{"compound": "CoO (100)/HfSiO4 (110) junction", "method": "r²SCAN+rVV10", "work of separation [J/m²]": 1.10, "shortest distance across [Å]": 2.04, "interface dipole [eV]": -1.02}
{"compound": "TiTe2 (0001)/LiI (111) junction", "method": "r²SCAN+rVV10", "remark": "this method failed a lab check: work of separation", "work of separation [J/m²]": 0.276}
{"compound": "BaF2 (111)/ScCl3 (0001) junction", "method": "r²SCAN+rVV10", "work of separation [J/m²]": 0.185, "shortest distance across [Å]": 2.99, "interface dipole [eV]": 0.259}
{"compound": "Ag2SeO4 (001)/Si (111) junction", "method": "r²SCAN+rVV10", "work of separation [J/m²]": 2.93, "shortest distance across [Å]": 1.61, "interface dipole [eV]": 0.738}
{"compound": "F-43m CdS(110) on I-42d CuAlTe2(110)", "method": "r²SCAN+rVV10", "work of separation [J/m²]": 1.13, "shortest distance across [Å]": 2.26, "interface dipole [eV]": -0.06}
{"compound": "InP (100)/hexagonal MoTe2 (0001) junction", "method": "r²SCAN+rVV10", "work of separation [J/m²]": 0.331, "shortest distance across [Å]": 3.16, "interface dipole [eV]": 0.360}
{"compound": "TaAs2 (10-1)/Ba2ZrO4 (110) junction", "method": "r²SCAN+rVV10", "remark": "this method failed a lab check: work of separation", "work of separation [J/m²]": 0.729}
{"compound": "YN (100)/cubic CdS (110) junction", "method": "r²SCAN+rVV10", "work of separation [J/m²]": 0.73, "shortest distance across [Å]": 2.31, "interface dipole [eV]": -1.61}
{"compound": "C2/c BiO2(100) on Cmcm Ta3N5(110)", "method": "r²SCAN+rVV10", "work of separation [J/m²]": 0.787, "shortest distance across [Å]": 1.87, "interface dipole [eV]": -1.60}
{"compound": "ScPtSb (100)/AlSb (100) junction, lattice match 2", "method": "r²SCAN+rVV10", "work of separation [J/m²]": 2.04, "shortest distance across [Å]": 2.54, "interface dipole [eV]": -0.568}
{"compound": "Fm-3m Cu(100) on Pm-3m PbTiO3(100)", "method": "r²SCAN+rVV10", "remark": "this method failed a lab check: work of separation", "work of separation [J/m²]": 1.34}
{"compound": "Pd(111) on IrO2(100) (rutile structure)", "method": "r²SCAN+rVV10", "work of separation [J/m²]": 2.32, "work of adhesion (at most twice the metal's surface energy) [J/m²]": 2.32, "contact angle [degrees]": 77, "spacing [Å]": 1.68}
{"compound": "Pt (111)/Ca4Bi2O (001) junction", "method": "r²SCAN+rVV10", "remark": "this method failed a lab check: work of separation", "work of separation [J/m²]": 2.10}
{"compound": "Ti (0001) in contact with wolframite-type MgWO4 (010)", "method": "r²SCAN+rVV10", "remark": "this method failed its lab check", "work of separation [J/m²]": 2.84, "work of adhesion (at most twice the metal's surface energy) [J/m²]": 2.84, "contact angle [degrees]": 80}
{"compound": "WN (10-10)/ZnF2 (110) junction", "method": "r²SCAN+rVV10", "remark": "this method failed a lab check: work of separation", "work of separation [J/m²]": 0.828}
{"compound": "Ti2C (100)/CuAu3 (100) junction", "method": "r²SCAN+rVV10", "work of separation [J/m²]": 3.33, "shortest distance across [Å]": 1.93, "contact potential [eV]": -1.20}
{"compound": "tetragonal PbTiO3 (210)/Ba2PbO4 (001) junction", "method": "r²SCAN+rVV10", "work of separation [J/m²]": 1.74, "shortest distance across [Å]": 1.85, "interface dipole [eV]": 2.49}
{"compound": "BaMoO3 (100)/SiC (110) [F-43m] junction", "method": "r²SCAN+rVV10", "remark": "this method failed a lab check: work of separation", "work of separation [J/m²]": 2.21}
{"compound": "Cmcm BaPd(010) on Fd-3m Si(110)", "method": "r²SCAN+rVV10", "remark": "this method failed a lab check: work of separation", "work of separation [J/m²]": 1.76}
{"compound": "AlInP2 (100) [zincblende (110)]/CuInSe2 (110) junction", "method": "r²SCAN+rVV10", "work of separation [J/m²]": 1.61, "shortest distance across [Å]": 2.24, "interface dipole [eV]": 0.0733}
{"compound": "MgF2 (100)/cubic C (110) junction", "method": "r²SCAN+rVV10", "work of separation [J/m²]": 0.234, "shortest distance across [Å]": 2.80}
{"compound": "tetragonal BaTiO3 (100)/KZnF3 (100) junction", "method": "r²SCAN+rVV10", "work of separation [J/m²]": 2.05, "shortest distance across [Å]": 1.97, "interface dipole [eV]": -2.51}
{"compound": "V3B2 (100)/BaSb2O6 (11-20) junction", "method": "r²SCAN+rVV10", "remark": "this method failed a lab check: work of separation", "work of separation [J/m²]": 4.05}
{"compound": "NdCd (110)/IrSi (010) junction", "method": "r²SCAN+rVV10", "work of separation [J/m²]": 3.16, "shortest distance across [Å]": 2.61, "contact potential [eV]": -1.42}